DFT results

When HgBeS2 (mercury beryllium sulfide) [Pna2_1] is calculated with DFT-r2SCAN, the bulk over shear modulus is 2.21, the longitudinal sound speed is 4.54 km/s, the transverse sound speed is 2.41 km/s, the mean sound speed is 2.70 km/s, the Debye temperature is 300 K and the minimum lattice thermal conductivity is 0.73 W/(m K).
We ran r²SCAN with the coupling to phonons on Ti5ON4 [P6_3/mmc] and found that its Sommerfeld coefficient γ in r2SCAN, with any correction for spin-orbit coupling is 17.93 mJ/(mol K²).
When interstitial tin in Ca5Sn2As6 (calcium tin arsenide) [Pbam] (growth conditions giving the lowest defect formation energy) is calculated with r²SCAN+rVV10 with HSE06 band edges, the formation energy with Fermi level at valence band top (charge -2) is 3.59 eV.
When ZnMoF5 [P21/c] is calculated with r²SCAN+U shifted to the HSE06 gap, the refractive index at long wavelengths is 1.57, the electronic permittivity is 2.47, the refractive index at 589 nm is 1.59, the birefringence at long wavelengths is 0.018, the birefringence at 589 nm is 0.017 and the Abbe number is 52.
We ran DFT-HSE06 on ordered In0.4Ga0.6As0.8Sb0.2 [R3m] (in the unit cell of In2Ga3P4Sb) and found that its calculated smallest direct gap is 0.437 eV.
When Ni2S3 (nickel sulfide) [R-3] is calculated with DFT-r2SCAN, the states at the Fermi level per eV per atom of its element (Ni 3d) is 0.32 and the states at the Fermi level per eV per atom of its element (S 3p) is 0.28.
We ran r²SCAN shifted to the HSE06 gap on Rb4Y3PuO8 (rubidium yttrium plutonium oxide) [R-3m] and found that its calculated onset above band gap is 0.25 eV, its onset of direct absorption at 10 per μm is 5.99 eV, its direct absorption at 589 nm is 0.085 per μm and its efficiency of an ideal solar cell 0.5 μm thick by direct absorption is 14.8 %.
When ordered Mg0.5Hg0.5S [Pmc2_1] is calculated with DFT-r2SCAN, the refractive indices for light polarised (along a) is 2.369, the refractive indices for light polarised (along b) is 2.307 and the refractive indices for light polarised (along c) is 2.348.
When ordered RhClI0.5Br1.5 [P1] is calculated with r²SCAN+D3(BJ), the electron effective mass is 1.20 m_e.
We ran DFT-r2SCAN on Cd3O2S [Cc] and found that its hole mass (at 6° from c) is 0.50 m_e, its hole mass (along b) is 2.6 m_e and its hole mass (at 6° from the normal to the bc plane) is 2.8 m_e.
We ran r²SCAN+rVV10 on hexagonal GaN(11-20) covered by K2Te(111) and found that its work of separation is 0.373 J/m², its shortest distance across is 2.79 Å and its interface dipole is -1.87 eV.
When the AlAs0.375P0.625/Al0.375Ga0.625As interface, strained to AlAs0.375P0.625 (001) is calculated with HSE06+SOC, the electron barrier from the first layer into the second is 0.441 eV, the hole barrier from the first layer into the second is -0.761 eV, the calculated first layer's gap is 2.08 eV and the calculated second layer's gap is 1.76 eV.
We ran DFT-HSE06 on CoOs2F12 (cobalt osmium fluoride) [P-1] and found that its calculated least direct gap is 3.29 eV.
When Ba3FeSn2O9 [P-3m1] is calculated with MS2, the magnetic moment is 0.27 μB/atom.
When LiCa3OsO6 (lithium calcium osmium oxide) [R-3c] is calculated with DFT-r2SCAN, the bulk modulus is 112 GPa.
We ran DFT (LDA) on MoP [P-6m2] and found that its density of states within about 0.2 eV of the Fermi level is 0.381 states/eV per atom, its mean Fermi velocity is 6.348 10⁵ m/s, its Drude plasma energy (mean over directions) is 5.594 eV, its Drude plasma energy (in the basal plane) is 5.297 eV, its Drude plasma energy (along c) is 6.147 eV and its resistivity times mean free path, ρλ (mean over directions) is 11.03 10⁻¹⁶ Ω m².